compound & space group & theory & remark & result \\
\hline
AgCuCdSiTe4 & I-4, tetragonal & HSE06 + spin-orbit coupling & - & intrinsic electrical conductivity in the a direction divided by the relaxation time at 600 K 0.00028 ×10¹⁸ per Ω m s; intrinsic electrical conductivity in the a direction divided by the relaxation time at 900 K 0.013 ×10¹⁸ per Ω m s; ratio of c-axis electrical conductivity to relaxation time at 600 K without doping 0.00026 ×10¹⁸ per Ω m s; ratio of c-axis electrical conductivity to relaxation time at 900 K without doping 0.012 ×10¹⁸ per Ω m s \\
MgGeP2 & P-4m2, tetragonal & r2SCAN + spin-orbit coupling & The undoped crystal's own electrons and holes change the coefficient by 10 μV/K or more up to 10¹⁸ per cm³ at 600 K and up to 10¹⁹ at 900 K, and the second set's often at heavier doping and lower temperature too. Those values, of which some even have their sign reversed, hang on the gap, and on giving electrons and holes the same relaxation time. r2SCAN usually makes a gap too narrow. HSE06 gives these bands a gap of 1.01 eV & intrinsic electrical conductivity in the a direction divided by the relaxation time at room temperature 0.00011 ×10¹⁸ per Ω m s; intrinsic electrical conductivity in the a direction divided by the relaxation time at 600 K 0.082 ×10¹⁸ per Ω m s; intrinsic electrical conductivity in the a direction divided by the relaxation time at 900 K 0.90 ×10¹⁸ per Ω m s; ratio of c-axis electrical conductivity to relaxation time at room temperature without doping 7.3e-05 ×10¹⁸ per Ω m s; ratio of c-axis electrical conductivity to relaxation time at 600 K without doping 0.050 ×10¹⁸ per Ω m s; ratio of c-axis electrical conductivity to relaxation time at 900 K without doping 0.53 ×10¹⁸ per Ω m s \\
Li3LaBi2 & P-3m1 & HSE06 + spin-orbit coupling & - & intrinsic electrical conductivity in the a direction divided by the relaxation time at room temperature 11 ×10¹⁸ per Ω m s; intrinsic electrical conductivity in the a direction divided by the relaxation time at 600 K 15 ×10¹⁸ per Ω m s; intrinsic electrical conductivity in the a direction divided by the relaxation time at 900 K 20 ×10¹⁸ per Ω m s; ratio of c-axis electrical conductivity to relaxation time at room temperature without doping 13 ×10¹⁸ per Ω m s; ratio of c-axis electrical conductivity to relaxation time at 600 K without doping 15 ×10¹⁸ per Ω m s; ratio of c-axis electrical conductivity to relaxation time at 900 K without doping 18 ×10¹⁸ per Ω m s \\
PbPo & Fm-3m & r2SCAN + spin-orbit coupling & The undoped crystal's own electrons and holes change the coefficient by 10 μV/K or more up to 10¹⁹ per cm³ at 300 K, up to 10²⁰ at 600 K and up to 10²⁰ at 900 K, and the second set's often at heavier doping and lower temperature too. Those values hang on the overlap, and on giving electrons and holes the same relaxation time. r2SCAN can close a real gap. HSE06 gives these bands no gap & undoped electrical conductivity over relaxation time at room temperature 15 ×10¹⁸ per Ω m s; undoped electrical conductivity over relaxation time at 600 K 33 ×10¹⁸ per Ω m s; undoped electrical conductivity over relaxation time at 900 K 55 ×10¹⁸ per Ω m s \\
PbSe3 & P21/m, monoclinic & r2SCAN + spin-orbit coupling & The undoped crystal's own electrons and holes change the coefficient by 10 μV/K or more up to 10¹⁸ per cm³ at 300 K, up to 10¹⁹ at 600 K and up to 10²⁰ at 900 K, and the second set's often at heavier doping and lower temperature too. Those values hang on the gap, and on giving electrons and holes the same relaxation time. r2SCAN usually makes a gap too narrow. HSE06 gives these bands a gap of 0.39 eV & conductivity-to-relaxation-time ratio (undoped, most conductive direction, 300 K) 0.040 ×10¹⁸ per Ω m s; conductivity-to-relaxation-time ratio (undoped, most conductive direction, 600 K) 1.3 ×10¹⁸ per Ω m s; conductivity-to-relaxation-time ratio (undoped, most conductive direction, 900 K) 5.4 ×10¹⁸ per Ω m s; σ2/τ (undoped, 300 K) 0.026 ×10¹⁸ per Ω m s; σ2/τ (undoped, 600 K) 0.84 ×10¹⁸ per Ω m s; σ2/τ (undoped, 900 K) 3.2 ×10¹⁸ per Ω m s \\
lautite (CuAsS) & Pnma & r2SCAN + spin-orbit coupling & The undoped crystal's own electrons and holes change the coefficient by 10 μV/K or more up to 10¹⁹ per cm³ at 300 K, up to 10²⁰ at 600 K and up to 10²⁰ at 900 K, and the second set's often at heavier doping and lower temperature too. Those values, of which some even have their sign reversed, hang on the overlap, and on giving electrons and holes the same relaxation time. r2SCAN can close a real gap. HSE06 gives these bands a gap of 0.57 eV & intrinsic electrical conductivity in the a direction divided by the relaxation time at room temperature 0.59 ×10¹⁸ per Ω m s; intrinsic electrical conductivity in the a direction divided by the relaxation time at 600 K 1.8 ×10¹⁸ per Ω m s; intrinsic electrical conductivity in the a direction divided by the relaxation time at 900 K 3.7 ×10¹⁸ per Ω m s; b-axis electrical conductivity per relaxation time σ/τ of the undoped material at room temperature 3.0 ×10¹⁸ per Ω m s; b-axis electrical conductivity per relaxation time σ/τ of the undoped material at 600 K 8.8 ×10¹⁸ per Ω m s; b-axis electrical conductivity per relaxation time σ/τ of the undoped material at 900 K 18 ×10¹⁸ per Ω m s \\
Cd2GeSiP4 & I-4, tetragonal & r2SCAN + spin-orbit coupling & - & undoped electrical conductivity over relaxation time at 900 K 0.00041 ×10¹⁸ per Ω m s \\
HgCdOSe & Pca21 & r2SCAN + spin-orbit coupling & The undoped crystal's own electrons and holes change the coefficient by 10 μV/K or more up to 10²⁰ per cm³ at 300 K, up to 10²¹ at 600 K and up to 10²¹ at 900 K, and the second set's often at heavier doping and lower temperature too. Those values, of which some even have their sign reversed, hang on the overlap, and on giving electrons and holes the same relaxation time. r2SCAN can close a real gap. HSE06 gives these bands a gap of 0.16 eV & undoped electrical conductivity over relaxation time at room temperature 2.3 ×10¹⁸ per Ω m s; undoped electrical conductivity over relaxation time at 600 K 4.2 ×10¹⁸ per Ω m s; undoped electrical conductivity over relaxation time at 900 K 6.6 ×10¹⁸ per Ω m s \\
PbSe2 & I4/mcm, tetragonal & r2SCAN + spin-orbit coupling & The undoped crystal's own electrons and holes change the coefficient by 10 μV/K or more up to 10²⁰ per cm³ at 300 K, up to 10²⁰ at 600 K and up to 10²⁰ at 900 K, and the second set's often at heavier doping and lower temperature too. Those values, of which some even have their sign reversed, hang on the overlap, and on giving electrons and holes the same relaxation time. r2SCAN can close a real gap. HSE06 gives these bands no gap & intrinsic electrical conductivity in the a direction divided by the relaxation time at room temperature 8.0 ×10¹⁸ per Ω m s; intrinsic electrical conductivity in the a direction divided by the relaxation time at 600 K 12 ×10¹⁸ per Ω m s; intrinsic electrical conductivity in the a direction divided by the relaxation time at 900 K 18 ×10¹⁸ per Ω m s; ratio of c-axis electrical conductivity to relaxation time at room temperature without doping 7.5 ×10¹⁸ per Ω m s; ratio of c-axis electrical conductivity to relaxation time at 600 K without doping 9.3 ×10¹⁸ per Ω m s; ratio of c-axis electrical conductivity to relaxation time at 900 K without doping 12 ×10¹⁸ per Ω m s \\
Ag2BeSnS4 & I-42m & HSE06 + spin-orbit coupling & - & intrinsic electrical conductivity in the a direction divided by the relaxation time at 900 K 0.0012 ×10¹⁸ per Ω m s; ratio of c-axis electrical conductivity to relaxation time at 900 K without doping 0.00068 ×10¹⁸ per Ω m s \\
BaCuAs & P-6m2 & r2SCAN + spin-orbit coupling & The undoped crystal's own electrons and holes change the coefficient by 10 μV/K or more up to 10¹⁸ per cm³ at 300 K, up to 10¹⁹ at 600 K and up to 10²⁰ at 900 K, and the second set's often at heavier doping and lower temperature too. Those values hang on the gap, and on giving electrons and holes the same relaxation time. r2SCAN usually makes a gap too narrow. HSE06 gives these bands a gap of 0.55 eV & undoped electrical conductivity over relaxation time at room temperature 0.26 ×10¹⁸ per Ω m s; undoped electrical conductivity over relaxation time at 600 K 3.1 ×10¹⁸ per Ω m s; undoped electrical conductivity over relaxation time at 900 K 8.5 ×10¹⁸ per Ω m s \\
MgCuAs & P4/nmm, tetragonal & HSE06 + spin-orbit coupling & - & undoped electrical conductivity over relaxation time at room temperature 0.069 ×10¹⁸ per Ω m s; undoped electrical conductivity over relaxation time at 600 K 1.1 ×10¹⁸ per Ω m s; undoped electrical conductivity over relaxation time at 900 K 3.7 ×10¹⁸ per Ω m s \\
CuPt-ordered InGaAs2 & - & r2SCAN + spin-orbit coupling & The undoped crystal's own electrons and holes change the coefficient by 10 μV/K or more up to 10¹⁸ per cm³ at 300 K, up to 10¹⁹ at 600 K and up to 10¹⁹ at 900 K, and the second set's often at heavier doping and lower temperature too. Those values, of which some even have their sign reversed, hang on the gap, and on giving electrons and holes the same relaxation time. r2SCAN usually makes a gap too narrow. HSE06 gives these bands a gap of 0.38 eV & undoped electrical conductivity over relaxation time at room temperature 0.11 ×10¹⁸ per Ω m s; undoped electrical conductivity over relaxation time at 600 K 0.62 ×10¹⁸ per Ω m s; undoped electrical conductivity over relaxation time at 900 K 1.5 ×10¹⁸ per Ω m s \\
Cd2TeS & P-4m2, tetragonal & HSE06 + spin-orbit coupling & - & intrinsic electrical conductivity in the a direction divided by the relaxation time at 600 K 3.5e-05 ×10¹⁸ per Ω m s; intrinsic electrical conductivity in the a direction divided by the relaxation time at 900 K 0.0030 ×10¹⁸ per Ω m s; ratio of c-axis electrical conductivity to relaxation time at 600 K without doping 3.2e-05 ×10¹⁸ per Ω m s; ratio of c-axis electrical conductivity to relaxation time at 900 K without doping 0.0028 ×10¹⁸ per Ω m s \\
ScSiSe3 & R-3, rhombohedral & r2SCAN + spin-orbit coupling & The undoped crystal's own electrons and holes change the coefficient by 10 μV/K or more up to 10¹⁸ per cm³ at 900 K, and the second set's often at heavier doping and lower temperature too. Those values hang on the gap, and on giving electrons and holes the same relaxation time. r2SCAN usually makes a gap too narrow. HSE06 gives these bands a gap of 2.02 eV & undoped electrical conductivity over relaxation time at 900 K 0.0028 ×10¹⁸ per Ω m s \\
Hg2BeTe3 & Cmc21, orthorhombic & HSE06 + spin-orbit coupling & - & undoped electrical conductivity over relaxation time at 600 K 0.00024 ×10¹⁸ per Ω m s; undoped electrical conductivity over relaxation time at 900 K 0.0094 ×10¹⁸ per Ω m s \\
Hg2CdSeS2 & Cmc21, orthorhombic & r2SCAN + spin-orbit coupling & The undoped crystal's own electrons and holes change the coefficient by 10 μV/K or more up to 10¹⁹ per cm³ at 600 K and up to 10²⁰ at 900 K, and the second set's often at heavier doping and lower temperature too. Those values, of which some even have their sign reversed, hang on the gap, and on giving electrons and holes the same relaxation time. r2SCAN usually makes a gap too narrow. HSE06 gives these bands a gap of 0.79 eV & undoped electrical conductivity over relaxation time at room temperature 0.0074 ×10¹⁸ per Ω m s; undoped electrical conductivity over relaxation time at 600 K 0.27 ×10¹⁸ per Ω m s; undoped electrical conductivity over relaxation time at 900 K 1.0 ×10¹⁸ per Ω m s \\
GeSbS & Pnna, orthorhombic & r2SCAN + spin-orbit coupling & - & undoped electrical conductivity over relaxation time at 900 K 0.00060 ×10¹⁸ per Ω m s \\
CaCu2F8 & I422, tetragonal & r2SCAN + spin-orbit coupling & The undoped crystal's own electrons and holes change the coefficient by 10 μV/K or more up to 10¹⁸ per cm³ at 900 K, and the second set's often at heavier doping and lower temperature too. Those values hang on the gap, and on giving electrons and holes the same relaxation time. r2SCAN usually makes a gap too narrow. HSE06 gives these bands a gap of 3.84 eV; The holes are so heavy that they may hop rather than move in bands, which the calculation assumes & intrinsic electrical conductivity in the a direction divided by the relaxation time at 900 K 0.00024 ×10¹⁸ per Ω m s; ratio of c-axis electrical conductivity to relaxation time at 900 K without doping 0.00034 ×10¹⁸ per Ω m s \\
Cu2ZrTeS2 & C2/m, monoclinic & HSE06 + spin-orbit coupling & - & conductivity-to-relaxation-time ratio (undoped, most conductive direction, 300 K) 1.7e-05 ×10¹⁸ per Ω m s; conductivity-to-relaxation-time ratio (undoped, most conductive direction, 600 K) 0.025 ×10¹⁸ per Ω m s; conductivity-to-relaxation-time ratio (undoped, most conductive direction, 900 K) 0.36 ×10¹⁸ per Ω m s; σ2/τ (undoped, 300 K) 3.9e-06 ×10¹⁸ per Ω m s; σ2/τ (undoped, 600 K) 0.0059 ×10¹⁸ per Ω m s; σ2/τ (undoped, 900 K) 0.084 ×10¹⁸ per Ω m s \\
HfTiS6 & Pm, monoclinic & HSE06 + spin-orbit coupling & - & undoped electrical conductivity over relaxation time at 900 K 0.0011 ×10¹⁸ per Ω m s \\
HgCd3Te4 & I-42m & r2SCAN + spin-orbit coupling & The undoped crystal's own electrons and holes change the coefficient by 10 μV/K or more up to 10¹⁸ per cm³ at 600 K and up to 10¹⁹ at 900 K, and the second set's often at heavier doping and lower temperature too. Those values hang on the gap, and on giving electrons and holes the same relaxation time. r2SCAN usually makes a gap too narrow. HSE06 gives these bands a gap of 0.87 eV & undoped electrical conductivity over relaxation time at room temperature 4.9e-05 ×10¹⁸ per Ω m s; undoped electrical conductivity over relaxation time at 600 K 0.020 ×10¹⁸ per Ω m s; undoped electrical conductivity over relaxation time at 900 K 0.18 ×10¹⁸ per Ω m s \\
AuAlTe & C2/m, monoclinic & HSE06 + spin-orbit coupling & - & undoped electrical conductivity over relaxation time at room temperature 46 ×10¹⁸ per Ω m s; undoped electrical conductivity over relaxation time at 600 K 49 ×10¹⁸ per Ω m s; undoped electrical conductivity over relaxation time at 900 K 53 ×10¹⁸ per Ω m s \\
Ag2CdSiTe3S & Cm, monoclinic & HSE06 + spin-orbit coupling & - & undoped electrical conductivity over relaxation time at 600 K 6e-05 ×10¹⁸ per Ω m s; undoped electrical conductivity over relaxation time at 900 K 0.0047 ×10¹⁸ per Ω m s \\